Computed values

When HfTi₆N₇ (space group I4/mmm, tetragonal) is calculated with DFT (PBEsol), the unit-cell volume (Z = 2) is 270.6 Å³.
We ran DFT (PBEsol) on PdPt₃B₂ (space group Pm, monoclinic) and found that its unit-cell volume is 76.64 Å³ and its number of atoms in the cell is 6.
We ran r2SCAN+rVV10 on Ba₂Mg₁₇ (space group R3̄m, rhombohedral) and found that its unit-cell volume (hexagonal axes) is 1507 Å³, its number of atoms in the cell is 57 and its volume per atom is 26.44 Å³.
We ran r2SCAN meta-GGA on Cs2AgVS4 (space group Fddd) and found that its unit-cell volume (64 atoms) is 2025 Å³ and its volume per atom is 31.64 Å³.
When Au2AgIn2 (space group P3m1) is calculated with PBE+D3(BJ), the unit-cell volume (Z = 2) is 202.4 Å³.
When MoRu₃ (space group P6₃/mmc, hexagonal) is calculated with MACE-MPA-0 (machine-learned potential), the unit-cell volume (8 atoms) is 115.7 Å³.
We ran DFT (PBEsol) on WRe (space group Pm3̄m, cubic) and found that its unit-cell volume is 30.31 Å³ and its number of atoms in the cell is 2.
We ran MACE-MPA-0 (machine-learned potential) on K₄NaLiB₂P₄ (space group Cm, monoclinic) and found that its unit-cell volume is 612.9 Å³ and its number of formula units Z is 2.